Computed values

| Compound | Symmetry | Case | Functional | Remark | Result |
|---|---|---|---|---|---|
| Sr₃O₅C | I4/mcm | Na(Sr) center, Wyck. 8h, x/a = 0.18, y/b = 0.68, z/c = 0, allowed chemical potentials that minimize the defect's E_f | r2SCAN with HSE06 band edges | further charges may be stable | formation energy with Fermi level at valence band top (charge +1) 0.03 eV; formation energy with Fermi level at valence band top (charge -1) 1.97 eV |
| hexagonal zinc metatitanate | - | Li(Zn) center, at the allowed chemical potentials that minimize its formation energy | r2SCAN with HSE06 band edges | - | formation energy with Fermi level at valence band top (charge +1) 1.30 eV; formation energy with Fermi level at valence band top (charge -1) 2.63 eV |
| Zr₃La₄O₁₂ | P1 | V(Zr) center, lattice site 1a (0.84 0.7 0.46), growth environment most favourable for its incorporation | r2SCAN with HSE06 band edges | - | formation energy with Fermi level at valence band top (charge +4) 0.42 eV; formation energy with Fermi level at valence band top (charge +1) 3.27 eV; formation energy with Fermi level at valence band top (charge 0) 4.75 eV; formation energy with Fermi level at valence band top (charge -1) 6.25 eV; formation energy with Fermi level at valence band top (charge -4) 12.16 eV |
| Hf₃Lu₄O₁₂ | P1̄ | Hfᵢ center, at the allowed chemical potentials that minimize its formation energy | r2SCAN with HSE06 band edges | - | formation energy with Fermi level at valence band top (charge +4) -12.15 eV; formation energy with Fermi level at valence band top (charge +3) -8.22 eV; formation energy with Fermi level at valence band top (charge +2) -4.22 eV; formation energy with Fermi level at valence band top (charge +1) 0.58 eV; formation energy with Fermi level at valence band top (charge 0) 5.66 eV |
| ordered Mg₀.₂₅Hg₀.₇₅Se | P4̄3m | La(Hg) center, at the allowed chemical potentials that minimize its formation energy | r2SCAN+rVV10 with HSE06 band edges | - | formation energy with Fermi level at valence band top (charge +1) 0.45 eV; formation energy with Fermi level at valence band top (charge 0) 1.21 eV |
| lanthanum diarsenide | P2₁/c | P(As) center, Wyck. 4e, frac. coords 0.46 0.15 0.67, defect's lowest-energy growth limit | r2SCAN+rVV10 with HSE06 band edges | - | formation energy with Fermi level at valence band top (charge 0) 0.09 eV; formation energy with Fermi level at valence band top (charge -2) 1.87 eV |
| ordered Mg₀.₈Zn₀.₂O | C2/m | Al(Zn) center, at the allowed chemical potentials that minimize its formation energy | r2SCAN with HSE06 band edges | - | formation energy with Fermi level at valence band top (charge +1) -2.73 eV; formation energy with Fermi level at valence band top (charge 0) 2.64 eV |
| Cu3PSe2S2 | Pmn21 | Er on Cu's site, site 2a at 0 0.17 0, in the growth that favours it most | r2SCAN with HSE06 band edges | further charges may be stable | formation energy with Fermi level at valence band top (charge +2) 1.45 eV; formation energy with Fermi level at valence band top (charge +1) 2.09 eV; formation energy with Fermi level at valence band top (charge 0) 2.87 eV |
| Rb4Mg3H10 | Cmce | interstitial H, in equilibrium with the phases into which the crystal would decompose | r2SCAN with HSE06 band edges | - | formation energy with Fermi level at valence band top (charge +1) -0.86 eV; formation energy with Fermi level at valence band top (charge 0) 1.98 eV; formation energy with Fermi level at valence band top (charge -1) 4.47 eV |
| GST124 | R3m | Geᵢ center, at the allowed chemical potentials that minimize its formation energy | r2SCAN+rVV10 with HSE06 band edges | further charges may be stable | formation energy with Fermi level at valence band top (charge +4) 1.27 eV; formation energy with Fermi level at valence band top (charge +3) 1.03 eV; formation energy with Fermi level at valence band top (charge +2) 0.77 eV; formation energy with Fermi level at valence band top (charge 0) 1.39 eV |
| Ba2CaAl2As4 | C2/m | Cr on Al's site, in the growth that favours it most | r2SCAN+rVV10 with HSE06 band edges | - | formation energy with Fermi level at valence band top (charge +1) 0.41 eV; formation energy with Fermi level at valence band top (charge 0) 0.52 eV; formation energy with Fermi level at valence band top (charge -1) 0.99 eV; formation energy with Fermi level at valence band top (charge -2) 1.93 eV |
| Al₂InAs₃ | Cc | As(Al) center, lattice site 4a (0.0 0.42 1), growth environment most favourable for its incorporation | r2SCAN+rVV10 with HSE06 band edges | - | formation energy with Fermi level at valence band top (charge +2) 0.05 eV; formation energy with Fermi level at valence band top (charge +1) 0.65 eV; formation energy with Fermi level at valence band top (charge 0) 1.70 eV; formation energy with Fermi level at valence band top (charge -1) 3.63 eV; formation energy with Fermi level at valence band top (charge -2) 5.77 eV |
| NaVO2F2 | P21 | O vacancy, site 2a at 0.22 0.04 0.56, in the growth that favours it most | r2SCAN with HSE06 band edges | further charges may be stable | formation energy with Fermi level at valence band top (charge +2) -4.62 eV; formation energy with Fermi level at valence band top (charge +1) -2.17 eV |
| Sc₂Pr₂BaO₇ | P4₂/mnm | N(O) center, 8j site at (0.31, 0.31, 0.29), most favorable growth conditions for the defect | r2SCAN with HSE06 band edges | further charges may be stable | formation energy with Fermi level at valence band top (charge +3) -2.09 eV; formation energy with Fermi level at valence band top (charge +2) -1.03 eV; formation energy with Fermi level at valence band top (charge 0) 1.86 eV; formation energy with Fermi level at valence band top (charge -1) 4.01 eV |
| InCa₃P₃ | Pnma | P(In) center, at the allowed chemical potentials that minimize its formation energy | r2SCAN with HSE06 band edges | further charges may be stable | formation energy with Fermi level at valence band top (charge +2) 0.60 eV; formation energy with Fermi level at valence band top (charge +1) 1.29 eV; formation energy with Fermi level at valence band top (charge 0) 1.91 eV; formation energy with Fermi level at valence band top (charge -1) 3.04 eV; formation energy with Fermi level at valence band top (charge -2) 4.32 eV |
| K₄B₁₀O₁₉H₄ | C2/c | Oᵢ center, at the allowed chemical potentials that minimize its formation energy | r2SCAN with HSE06 band edges | - | formation energy with Fermi level at valence band top (charge +1) 2.65 eV; formation energy with Fermi level at valence band top (charge 0) 2.63 eV; formation energy with Fermi level at valence band top (charge -1) 5.05 eV; formation energy with Fermi level at valence band top (charge -2) 8.50 eV |
| HfBi₂CaO₆ | R3 | Bi(Ca) center, at the allowed chemical potentials that minimize its formation energy | r2SCAN with HSE06 band edges | further charges may be stable | formation energy with Fermi level at valence band top (charge +1) -1.97 eV |
| ordered InAs₀.₂₅P₀.₇₅ | P4̄3m | S(P) center, at the allowed chemical potentials that minimize its formation energy | r2SCAN+rVV10 with HSE06 band edges | further charges may be stable | formation energy with Fermi level at valence band top (charge +1) -0.66 eV; formation energy with Fermi level at valence band top (charge 0) 0.47 eV |
| PdCdF₆ | R3̄ | Fᵢ center, at the allowed chemical potentials that minimize its formation energy | r2SCAN with HSE06 band edges | - | formation energy with Fermi level at valence band top (charge +1) 1.36 eV; formation energy with Fermi level at valence band top (charge 0) 1.94 eV; formation energy with Fermi level at valence band top (charge -1) 4.38 eV |
| cadmium selenide | P6₃mc | Li(Cd) center, 2b site (1/3, 2/3, 0.25), under the growth conditions most favorable for the defect | r2SCAN+rVV10 with HSE06 band edges | further charges may be stable | formation energy with Fermi level at valence band top (charge +1) 1.21 eV; formation energy with Fermi level at valence band top (charge 0) 1.04 eV; formation energy with Fermi level at valence band top (charge -1) 1.17 eV |
| Ba2BiInSe5 | Cmc21 | Ho on Bi's site, in the growth that favours it most | r2SCAN+rVV10 with HSE06 band edges | - | formation energy with Fermi level at valence band top (charge +2) 0.33 eV; formation energy with Fermi level at valence band top (charge 0) -0.05 eV |
| hafnium oxysulfide | P2₁3 | S(O) center, at the allowed chemical potentials that minimize its formation energy | r2SCAN with HSE06 band edges | further charges may be stable | formation energy with Fermi level at valence band top (charge 0) 1.59 eV; formation energy with Fermi level at valence band top (charge -1) 5.66 eV |
| LaSiP₃ | P2₁/c | Ge(P) center, Wyck. 4e, frac. coords 0.16 0.06 0.46, defect's lowest-energy growth limit | r2SCAN with HSE06 band edges | - | formation energy with Fermi level at valence band top (charge +1) 0.64 eV; formation energy with Fermi level at valence band top (charge 0) 0.89 eV; formation energy with Fermi level at valence band top (charge -1) 1.34 eV |
| MgGeTe₂ | R3̄m | Mg(Ge) center, at the allowed chemical potentials that minimize its formation energy | r2SCAN+rVV10 with HSE06 band edges | Its formation energy is below zero at every Fermi level, so either the crystal takes up this defect in bulk, or a competing phase that would limit it isn't listed | formation energy with Fermi level at valence band top (charge 0) -0.46 eV |